Calculated properties

| Crystal | Space group | Functional | Remark | Result |
|---|---|---|---|---|
| hexagonal Mg4IrPtAl2 | P-6m2 | DFT-HSE06 | - | cell volume V 140.1 Å³; number of formula units Z 1; volume per atom 17.52 Å³ |
| hexagonal BaAsSi | P-6m2 | vdW-DF3-opt2 | - | cell volume V (3 atoms) 82.68 Å³; volume per atom 27.56 Å³ |
| orthorhombic Sc5CoGa2 | Pbam | DFT-r2SCAN | - | cell volume V (Z = 2) 311.7 Å³ |
| příbramite (CuSbSe2) | - | DFT-r2SCAN | - | cell volume V (16 atoms) 384.8 Å³ |
| orthorhombic Ga4SnSb2Te | Fmm2 | MACE-MPA-0+D3(BJ) (machine-learned potential) | - | cell volume V 2784 Å³; number of formula units Z 12 |
| orthorhombic Cu2HfRuS5 | Pmn2_1 | r²SCAN+rVV10 | - | cell volume V (72 atoms) 1215 Å³ |
| orthorhombic NiPtCuAl3 | Pmm2 | SG4 | - | cell volume V 94.95 Å³; number of atoms in the cell 6 |
| La16AgBiIn14O48 | P-1 | r²SCANh | - | cell volume V (80 atoms) 1129 Å³ |
| Heusler Pd2HfAl | Fm-3m | r²SCAN-L | - | cell volume V (16 atoms) 263.2 Å³; volume per atom 16.45 Å³ |
| monoclinic IrCoGeSi | P2_1 | DFT-r2SCAN | - | cell volume V 103.1 Å³; number of atoms in the cell 8; volume per atom 12.89 Å³ |
| tetragonal Rb2CrBr4 | I4/mmm | DFT-PBEsol | - | cell volume V 454.1 Å³; number of atoms in the cell 14 |
| Sr2B2O5 | C2/c | DFT-r2SCAN | - | cell volume V (Z = 4) 383.0 Å³ |
| orthorhombic ZrMo2N3 | Immm | WC | - | cell volume V 127.7 Å³; number of atoms in the cell 12 |
| CrPd3Au | C2/c | DFT-r2SCAN | not the ground state | cell volume V 308.4 Å³; number of formula units Z 4 |
| monoclinic Ni7Si3 | C2/m | DFT-r2SCAN | - | cell volume V (20 atoms) 212.0 Å³ |
| HgCdSeTe | Pmm2 | Stillinger-Weber (force field) | - | cell volume V (4 atoms) 123.1 Å³ |
| orthorhombic CaAg2SiSe4 | I222 | SevenNet-0 (machine-learned potential) | - | cell volume V (Z = 2) 399.1 Å³; volume per atom 24.94 Å³ |
| monoclinic Pb15PdZr4Ti12O48 | Cm | r²SCANh | - | cell volume V (Z = 2) 2141 Å³ |
| Al5BN6 | P31m | DFT-PBEsol | - | cell volume V (Z = 1) 115.2 Å³; volume per atom 9.602 Å³ |
| monoclinic CoPt2NiSi4 | Pm | MACE-MPA-0 (machine-learned potential) | - | cell volume V (8 atoms) 108.4 Å³; volume per atom 13.55 Å³ |
| tetragonal Tl2CdSiS4 | I-42m | r²SCAN+rVV10 | - | cell volume V (16 atoms) 385.1 Å³; volume per atom 24.07 Å³ |
| cubic Rh4Ni3PtGe4 | P-43m | PET-OMat-S (machine-learned potential) | - | cell volume V (12 atoms) 182.2 Å³; volume per atom 15.18 Å³ |
| monoclinic SrZn2O(TeO3)2 | C2 | DFT-r2SCAN | - | cell volume V (Z = 2) 407.0 Å³ |
| orthorhombic ZnRuF7 | P2_12_12_1 | r²SCAN+rVV10 | - | cell volume V (Z = 4) 478.8 Å³ |